DFT results

a ZrSi2(010)/CaZnF4(001) junction was studied in r2SCAN+rVV10 (remark: this method failed a lab check: work of separation), where its work of separation equals 1.09 J/m².
Zr2NiRuSb2 in I-42d was studied in HSE06 + SOC, where its undoped Seebeck coefficient with scattering by density of states (600 K) equals -26 μV/K and its undoped Seebeck coefficient with scattering by density of states (900 K) equals -195 μV/K.
Within DFT-HSE06, HgV2(P2O7)2 in P-1 is found to have an electronic permittivity of 3.08, a refractive index of 1.75, a birefringence of 0.103, a reflectance below the gap of 0.075 and an electronic polarisability of 25.5 Å³ per formula unit.
Within DFT-r2SCAN, KGaGeSeS3 in P1 is found to have a volume of 27.7 Å³ per atom.
Within DFT (LDA), BaLaScZrO6 in C2/m is found to have a static permittivity of 37.8.
Within DFT-r2SCAN, Tm2Cu2In in P4/mbm is found to have a resistivity at 300 K of 39.0 μΩ cm.
Within r2SCAN+U+rVV10, NaMo6Cl13 in P-1 is found to have a bulk modulus of 18 GPa.
the Ba2Bi3 (001) surface in Immm (top layer Ba, then 3 Bi) was studied in r2SCAN+rVV10, where its work function equals 1.49 eV.
Within r2SCAN+rVV10, C14H12Fe2N2O6 in P21/c is found to have a volume of 10.8 Å³ per atom.
BaGaSiF in P4/nmm was studied in DFT-r2SCAN, where its lowest optical phonon at the zone centre (negative if imaginary) equals 54.93 cm⁻¹.
Within DFT-r2SCAN, Ni9Cu2Ga in P4/mmm is found to have a permittivity at 633 nm (ε1) of -10 and a permittivity at 633 nm (ε2) of 18.
Ag3ClI2 in Imm2 was studied in DFT-HSE06, where its energy of formation equals -0.52 eV per atom.
BaSr3Bi2Fe2O12 in P1 (start: r²SCAN) was studied in G₀W₀@r2SCAN, where its band gap by G0W0 from r2SCAN equals 1.31 eV, its splitting of the conduction edge between the spins by G0W0 from r2SCAN equals 0.00 eV and its splitting of the valence edge between the spins by G0W0 from r2SCAN equals 0.00 eV.
Within DFT-r2SCAN, Tl2Sr2O5 in Ima2 is found to have a net moment of 0.00 μB per atom.
Within r2SCAN+rVV10, Pm-3m NdB6(111) on P4/nmm LaOF(100) (remark: this method failed a lab check: work of separation) is found to have a work of separation of 0.76 J/m².
TlRbBi2S4 in C2 (on the lattice of CsRbBi2S4) was studied in DFT-PBEsol, where its calculated band gap equals 1.27 eV.
Sn-119 Moessbauer spectrometry of Pt5SnGe in P4/mmm was studied in DFT-r2SCAN, where its isomer shift against CaSnO3 or SnO2 (Sn) equals 1.28 mm/s, its quadrupole splitting (Sn) equals -0.05 mm/s, its field gradient Vzz (Sn) equals 0.58 ×10²¹ V/m² and its field gradient's asymmetry (Sn) equals 0.00.
Within SOGGA11-X, SrSnSb2O8 in C2/m is found to have a calculated band gap of 5.33 eV.
Within r2SCAN+rVV10, R-3m Sr2NBr(0001) on P21/m PbTi3O7(001) is found to have a work of separation of 0.38 J/m², a shortest distance across of 3.00 Å and an interface dipole of -0.69 eV.
Sr6Bi2AsN in P21/c was studied in r2SCAN+rVV10, where its elastic constant (C44) equals 24.0 GPa, its elastic constant (C55) equals 22.1 GPa, its elastic constant (C66) equals 25.6 GPa, its elastic constant (C15) equals 1.8 GPa, its elastic constant (C25) equals 1.1 GPa and its elastic constant (C35) equals -4.3 GPa.
LaPd4As2 in Cmmm was studied in DFT-r2SCAN, where its unscreened plasma energy of free electrons equals 4.45 eV, its least unscreened plasma energy over polarisations equals 4.18 eV, its lowest plasmon equals 13.14 eV, its plasmonic quality −ε1/ε2 at 633 nm equals 0.00, its sunlight absorbed by an opaque piece equals 45 % and its daylight through a 10 nm film equals 31 %.
Within r2SCAN+rVV10, Ba2LuInTe5 in Cmc21 is found to have a density of 6.17 g/cm³, an energy above competing phases of -4 meV/atom and a cohesive energy of 4.20 eV/atom.
Within mTASK, Pb2Hg2SSe3 in P3m1 is found to have a hole mass (harmonic mean over directions) of 0.324 m_e.
Within DFT-r2SCAN, SrMn2Ge in I4/mmm is found to have a volume of 21.9 Å³ per atom.